r²SCAN gives Ta4IrZn3 (Pmmm, No. 47) a unit cell volume of 126.2 Å³ and a number of formula units Z of 1.
r²SCAN gives wurtzite MgTe (P63mc) a unit cell volume (4 atoms) of 134.9 Å³.
r²SCAN gives Ni5B2 (Cmmm, No. 65) (remark: doubtful) a unit cell volume (14 atoms) of 127.2 Å³.
GGA-PBEsol predicts that Ti2NbCo6Ni3 (R3m) has a unit cell volume (hexagonal axes) of 406.5 Å³ and a number of formula units Z of 3.